DFT results

Crystal  Space group  System  Functional  Remark  Result
Zn2(CO3)S  #3  -  r²SCAN+rVV10  -  ΔE vs. competing phases 56 meV/atom; E_coh 4.62 eV/atom
Ni2TiO4 (100)  #227  -  r²SCAN+U  may be polar  surface formation energy 2.22 J/m²
Co3IrSi2  #26  -  HSE06  -  theoretical energy band gap 0.00 eV
cubic MnS(100) on a hexagonal YCuO2(10-10) substrate  -  -  r²SCAN+rVV10  -  work of separation W_sep 1.34 J/m²; shortest interatomic distance across the interface 2.07 Å; dipole potential step across the interface 0.49 eV
Zr3Zn3N  #227  Li substituting for Zn (LiZn) (6-fold site), 1/12 substitution  PBEsol  -  density of electronic states g(E) within roughly 0.4 eV on either side of the Fermi level 0.692 states/eV per atom
CuAl3As2S2  #115  in the CuAl3As2Se2 lattice  DD-RSH-CAM  -  theoretical direct gap E_g,dir 2.190 eV
vertical PtTeSe/WSi2N4 heterostructure of monolayers  -  -  r²SCAN+rVV10 with HSE06 band edges  this method failed a lab check: barrier for holes  VBO (WSi2N4 − PtTeSe) -0.089 eV
Li2CeN2  #164  -  r²SCAN+SOC  The undoped crystal's own electrons and holes change the coefficient by 10 μV/K or more up to 10¹⁸ per cm³ at 900 K, and the second set's often at heavier doping and lower temperature too. Those values hang on the gap, and on giving electrons and holes the same relaxation time. r2SCAN usually makes a gap too narrow. HSE06 gives these bands a gap of 2.68 eV  intrinsic charge-carrier density (n_i, 900 K) 2.4e+17 per cm³
Ba2Au4SnGe3  #115  -  r²SCAN  -  elastic shear modulus 27.5 GPa; elastic modulus 73.2 GPa; Poisson ratio (ν) 0.33; mass per unit volume 9.83 g/cc; bulk modulus 72.1 GPa; universal anisotropy factor A_U 0.31
cubic Y2O3  Ia-3  -  r²SCAN  -  mean Y on-site force constant 248 N/m; mean O on-site force constant 164 N/m
B-type Sc2O3  C2/m  C on O's site, site 2a at 0 0 0  r²SCAN with HSE06 band edges  further charges may be stable  trap level E_t − E_v (−/2−) 2.94 eV; trap depth E_c − E_t (−/2−) 2.29 eV
Ti6InBi  #38  -  r²SCAN  -  Bi 6s PDOS per atom integrated over occupied states 1.6; occupied Bi 6s band center relative to the Fermi level -12.16 eV; Bi 6p PDOS per atom integrated over occupied states 3.8; occupied Bi 6p band center relative to the Fermi level -3.93 eV
Na2Cu2ZrS4  #12  Zr antisite on the Cu site (ZrCu)  HSE06  further charges may be stable  trap level E_t − E_v (3+/2+) 0.62 eV; trap depth E_c − E_t (3+/2+) 0.11 eV; trap level E_t − E_v (2+/+) 0.68 eV; trap depth E_c − E_t (2+/+) 0.05 eV; trap level E_t − E_v (+/0) 0.72 eV; trap depth E_c − E_t (+/0) 0.01 eV
Li7SbO6  #146  -  r²SCAN  -  pressure coefficient of the highest-frequency mode 8.8 cm-1/GPa; Grüneisen parameter of the highest-frequency mode 1.24; lowest mode gamma of vibrations at 50 cm-1 or higher 0.81; modulus of volume elasticity 98 GPa
KSrBi  #129  -  PBEsol  -  elastic Debye temperature θ_D 112.8 K
La2CCl2  P-3m1  -  SevenNet-l3i5+D3(BJ) (machine-learned potential)  -  elastic stiffness constant C44 17.98 GPa; VRH Poisson's ratio 0.319
Sr3FeMoO7  #107  -  r²SCAN+U and PBEsol+U  -  vibrational frequency with the highest IR intensity 599 1/cm; maximum IR mode intensity 3326 km/mol; total intensity of the IR-active modes 14262 km/mol; largest ω_LO among the polar modes 810 1/cm
CoNi3  #194  -  r²SCAN  -  atomic volume 10.6 Å³ per atom
Mg4NiGa  #140  -  r²SCAN  -  width of the photon-energy range with hyperbolic dispersion 0.00 eV; average interband ε₂ between 800 and 2500 nm 43
La8AuAs3Te4  #166  -  r²SCAN+rVV10  -  As-site V_zz 1.03 ×10²¹ V/m²; electric field gradient asymmetry η at the arsenic nucleus 0.93; As NQCC (absolute value) 7.78 MHz; highest zero-field quadrupole resonance frequency of the As nuclei 4.41 MHz
Sb2S3  #11  -  r²SCAN+rVV10 shifted to the HSE06 gap  -  theoretical absorption threshold measured from the band-gap energy 0.09 eV; optical absorption edge at 10 μm⁻¹ (direct transitions only) 1.92 eV; ideal PCE at 0.5 μm absorber thickness (direct transitions only) 28.9 %
Cs2InV2F7  #139  -  r²SCAN+U shifted to the HSE06 gap  -  optical absorption edge at 1 μm⁻¹ (direct transitions only) 3.91 eV; theoretical absorption threshold measured from the band-gap energy 1.04 eV; optical absorption edge at 10 μm⁻¹ (direct transitions only) 4.97 eV; direct absorption coefficient at 589 nm 0.00 per μm; ideal PCE at 0.5 μm absorber thickness (direct transitions only) 2.2 %
LaCu0.5Ga0.5O3  #167  random substitutional alloy  r²SCAN  The cell didn't keep the structure that is given, since the atoms of one kind of site moved 0.19 Å together, so its values are those of a distorted form  ΔH_f -2.60 eV/atom
CsCaSbBr6  P312  -  r²SCAN  -  softest optical mode frequency at q = 0 (negative if unstable) 21.52 1/cm; relative permittivity ε_r (electronic contribution, averaged over directions) 3.059; static refractive index n(0) averaged over directions 1.749; birefringence Δn (n_e − n_o) -0.137
SmCr2Si2  #129  -  r²SCAN+DMFT at 600 K with a fixed double counting, paramagnetic  4f levels left out; 4f moments left out  band gap of the paramagnetic state from DMFT 0.0 eV; instantaneous local moment from dynamical mean-field theory 3.67 Bohr magnetons; long-time local moment from DMFT 3.39 Bohr magnetons
Zr2Co3Al  #194  -  r²SCAN  -  ħω_p (intraband, unscreened) 2.91 eV; first (lowest) plasmon energy 17.28 eV; plasmonic figure of merit −ε′/ε″ at 633 nm 0.08; total solar absorptance of an opaque surface 38 %; visible transmittance T_vis at a film thickness of 10 nm 16 %; average interband ε₂ between 800 and 2500 nm 50
In7GaP8  #216  hole self-trapping  r²SCAN+rVV10  no self-trapped carrier was found  E_trap 0.00 eV
Bi2Ge3O9  #176  W substituting for Ge (WGe), 1/6 substitution  r²SCAN+rVV10  -  length of lattice vector a 6.880 Å; c-axis lattice parameter 9.948 Å; mean distance between the dopant and its 4 nearest neighbours 1.901 Å; atomic volume change ΔΩ/Ω_0 -3.329 %
Sr2NbN3  #15  Li substituting for Sr (LiSr), 8f (0.24, 0.2, 0.86)  r²SCAN with HSE06 band edges  -  trap level E_t − E_v (0/−) 0.55 eV; trap depth E_c − E_t (0/−) 2.81 eV
KCuMnS2  #67  -  HSE06  -  theoretical energy band gap 3.00 eV
triplite Mn2(PO4)F  -  -  r²SCAN+U and HSE06  -  ε_s 14.7
Co3F8·2H2O  #2  -  r²SCAN+U  -  theoretical energy band gap 0.94 eV